Computed values

Crystal; Space group; System; expt.; Method; Remark; Result
Ga2 S5 Sn2; Pna21; -; Ga2 S5 Sn2 (orthorhombic): band gap = 2.14 eV; HSE06; -; calculated bandgap 2.37 eV
Ag5AsS5; C2/m; -; -; r2SCAN; -; second-order elastic constant C46 2.8 GPa
Cu2 Ga2 Se1 Te3; C2; -; -; r2SCAN; -; "shear modulus (VRH average) 28.94 GPa; Hill-averaged Young's modulus 74.36 GPa; maximum phonon frequency at Γ (simulation cell) 222.5 cm-1; mixing energy relative to CuGaSe2 and CuGaTe2 in the I-42d structure 12.08 meV atom⁻¹; Poisson's ratio (Voigt–Reuss–Hill average) 0.284; aggregate compressional wave velocity VP 4.057 km/s"
AgMgRhH6; F-43m; on the lattice of NaMgRhH6; -; r2SCAN; -; static dielectric constant 21.2
In1 Se2; Cmcm; -; -; r2SCAN; -; "interband contribution to ε2 at 0.5 eV 1.8; interband contribution to ε2 at 0.75 eV 8.8; interband contribution to ε2 at 1 eV 4.6; interband contribution to ε2 at 1.25 eV 6.1; interband contribution to ε2 at 1.5 eV 5.1; interband contribution to ε2 at 2 eV 5.2"
Cl3 Cs2 F1 V1; Immm; -; -; r²SCAN+U+rVV10 shifted to the HSE06 gap; -; "photon energy hν at the 1 per micron onset of direct absorption 5.07 eV; calculated onset energy in excess of the band gap Eg 1.10 eV; photon energy hν at the 10 per micron onset of direct absorption 7.19 eV; absorption coefficient at 589 nm from direct transitions 0.00 per μm; limiting efficiency of a 0.5-micrometre-thick solar cell based on the direct absorption spectrum 0.0 %"
Pb2CrO4(TeO3); P21/c; -; -; r2SCAN; -; "main component Vzz of the EFG tensor at Cr 0.94 ×10²¹ V/m²; Cr-site field-gradient asymmetry parameter 0.48; Cr NQCC (absolute value) 3.42 MHz; position of the highest-frequency peak in the chromium NQR spectrum 1.78 MHz; main component Vzz of the EFG tensor at Te -48.5 ×10²¹ V/m²; Te-site field-gradient asymmetry parameter 0.10"
Ge1 Si4 Sn3; P3m1; ε_biax = -1.6% in the (0001) plane; -; N12; -; "electronic density of states near the Fermi level (within about 0.2 eV) 0.019 states/eV per atom; energy relative to the unstrained structure 6.682 meV atom⁻¹; average in-plane stress (tensile positive) -2.630 GPa"
Al20 La1 V2; Fd-3m; -; -; BLYP; -; heat of formation -0.23 eV/atom
C3 Hf8 N3 P2; P-3m1; -; -; r2SCAN; -; "partial DOS of Hf 5d states at EF per eV and Hf atom 0.29; partial DOS of C 2p states at EF per eV and C atom 0.048; partial DOS of P 3p states at EF per eV and P atom 0.086; partial DOS of N 2p states at EF per eV and N atom 0.063"
cubic FeCo(110)/cubic ZrRh3(110) interface; -; -; -; r²SCAN+rVV10; -; "work of separation 4.63 J/m^2; shortest interfacial contact distance 2.44 Å; ΔΦ (FeCo relative to ZrRh3) 0.623 eV"
Cd3AsCl3; Pnma; -; -; r²SCAN+rVV10; -; "chlorine 3p occupation number per atom 5.7; centre of gravity of the occupied Cl 3p states with respect to the top of the valence band -2.85 eV"
Al1 Co2 Zn1; Fm-3m; -; -; r2SCAN; -; "volume-specific absorption cross-section σ_abs/V of a small sphere in H₂O (400–700 nm) 22 μm²/μm³; volume-specific absorption cross-section σ_abs/V of a small sphere in H₂O (700–1350 nm) 5.8 μm²/μm³"
C10H20MgO12; P-1; -; -; r²SCAN+rVV10; -; "shear elastic modulus 11.6 GPa; E-modulus 30.3 GPa; negative ratio of transverse to axial strain 0.30; volumetric mass density 1.67 g/cm^3; incompressibility K 21.2 GPa; universal anisotropic index 5.8"
Li2 Si1 Te4 Zn1; I-42m; -; -; BLYP+D3(BJ)-ATM; without LO-TO splitting; highest optical phonon frequency at Γ 396 cm-1
ilmenite-type CdGeO3; -; temp. 600 K; -; r2SCAN; -; "median mean free path of heat carriers 24 nm; median group velocity of heat-carrying phonons 3.3 km/s; median τph (heat carriers) 6.9 ps"
Li2W(PO4)2; P21/c; -; -; r²SCAN+U; -; "size of the spin moment per tungsten atom with spin-orbit interaction included 0.97 Bohr magnetons; net μ_spin (SOC) 1.96 μB per formula unit"
Hf4 Pd1; I4/mmm; -; -; r2SCAN; -; ρλ along the worst axis 15.8 ×10⁻¹⁶ Ω m²
Ge4 La10 N3; I4/mmm; -; -; r2SCAN; -; heat of formation -1.04 eV/atom
Hg2 Se3 Zn1; Cc; -; -; r²SCAN + SOC; The undoped crystal's own electrons and holes change the coefficient by 10 μV/K or more up to 10¹⁹ per cm³ at 300 K, up to 10²⁰ at 600 K and up to 10²⁰ at 900 K, and the second set's often at heavier doping and lower temperature too. Those values, of which some even have their sign reversed, hang on the gap, and on giving electrons and holes the same relaxation time. r2SCAN usually makes a gap too narrow. HSE06 gives these bands a gap of 0.47 eV; "Seebeck coefficient S (undoped, DOS scattering, 300 K) -21 μV/K; Seebeck coefficient S (undoped, DOS scattering, 600 K) -9 μV/K; Seebeck coefficient S (undoped, DOS scattering, 900 K) -13 μV/K"
Nb1 Ru2 Ta2 W1; Cmmm; -; -; MACE-MPA-0 (machine-learned potential); -; volume 16.3 Å³/atom
Br6 Ho1 In1 Pb1; P-31c; -; -; r²SCAN+rVV10; -; "lead 6s occupation number per atom 2.0; centre of gravity of the occupied Pb 6s states with respect to the top of the valence band -6.99 eV; lead 6p occupation number per atom 1.4; holmium 5d occupation number per atom 1.7; indium 5s occupation number per atom 1.9; centre of gravity of the occupied In 5s states with respect to the top of the valence band -2.17 eV"
Mg2 Se4 Sn1; Cmmm; -; -; r²SCAN+rVV10; -; "volumetric mass density 4.92 g/cm^3; energy relative to competing phases 4 meV atom⁻¹; energy of cohesion 3.59 eV/atom"
Ag2 Si1 Te4 Zn1; I-4; -; -; Boltzmann equation in r²SCAN+rVV10; -; "wave-like tunneling fraction of the lattice thermal conductivity at 300 K from the Boltzmann transport equation with r2SCAN 8.68 %; ratio of maximum to minimum directional lattice thermal conductivity at 300 K from the Boltzmann transport equation with the r2SCAN functional 1.14; 300 K lattice thermal conductivity (LTC) in the lowest-κ direction from r2SCAN Boltzmann transport calculations 0.96 W/mK; mean ratio of phonon line width to phonon frequency at 300 K (DFT-BTE, r2SCAN) 3.77 %; average lattice thermal conductivity at 300 K from the Boltzmann transport equation with r2SCAN 1.05 W/mK"
Mn1 O4 V1; Imma; -; -; r²SCAN+U; -; bulk modulus K 129 GPa
Na4SrLa3Ta2V6O24; P1; -; -; r2SCAN; the magnetic order is undecided; total magnetic moment per atom 0.05 μB/atom
hexagonal SrAg5(0001)/fcc gold(111) interface; -; -; -; r²SCAN+rVV10; -; "work of separation 2.31 J/m^2; shortest interfacial contact distance 2.82 Å; ΔΦ (SrAg5 relative to Au) -1.53 eV"
Cu2 S4 Tl2 Zr1; C2/m; -; -; PBEsol; -; heat of formation -0.79 eV/atom
rutile TiO2; -; Ti monovacancy, in the growth regime where the defect forms most readily; -; r²SCAN with HSE06 band edges; -; "formation energy at the VBM for charge state +2 4.81 eV; formation energy at the VBM for charge state +1 5.01 eV; formation energy at the VBM for charge state 0 6.13 eV; formation energy at the VBM for charge state -1 7.19 eV; formation energy at the VBM for charge state -2 8.63 eV; formation energy at the VBM for charge state -4 9.69 eV"
Cl6 Cs2 Mn1 Tl1; Fm-3m; -; -; HSE06; -; "maximum magnitude of the atomic-sphere moment μ(Mn) 4.29 Bohr magnetons; maximum magnitude of the atomic-sphere moment μ(Tl) 0.10 Bohr magnetons"
Co1 Ge4 Mn2 Ru1 Y2; C222; -; -; MACE-MPA-0 (machine-learned potential); -; lowest Γ-point phonon frequency excluding acoustic modes (imaginary reported as negative) 64.66 cm-1
Fe1 Rh9 Sc2; P4/mmm; -; -; r²SCAN + SOC; -; "magnetic anisotropy constant K -0.42 MJ/m³; magnetic anisotropy ΔE -0.45 meV per magnetic atom; spin magnetization 0.29 T"